Calculations on a nearest-neighbor Mg_Si–B_Si pair in quartz (silica) (space group P3221) with r²SCAN yield a binding energy (positive if they attract) (B_Si(-1) + Mg_Si(-1) → B_Si–Mg_Si(-2)) of 0.01 eV.

With r²SCAN, we obtain for ZrZnSr2S5 (space group Cmc21) (remark: signs depend on the cell's orientation) a piezoelectric strain coefficient (d15) of 1.9 pC/N, a piezoelectric strain coefficient (d24) of -2.2 pC/N, a piezoelectric strain coefficient (d31) of -0.6 pC/N, a piezoelectric strain coefficient (d32) of 0.3 pC/N and a piezoelectric strain coefficient (d33) of 6.5 pC/N.